RhMn2Sc3Ge3 [Amm2, #38] was studied in r²SCAN, where its log moment slope with log volume equals 0.68 and its hydrostatic bulk modulus equals 106 GPa. Au3Ni4YO12 [Im-3, #204] was studied in r²SCAN+U, where its log moment slope with log volume equals 1.52. Zn2CuHf3 [P4/mmm, #123] was studied in r²SCAN, where its log moment slope with log volume equals 4.99 and its hydrostatic bulk modulus equals 126 GPa. ScCoGe [Pnma] was studied in r²SCAN, where its log moment slope with log volume equals 3.93 and its hydrostatic bulk modulus equals 115 GPa.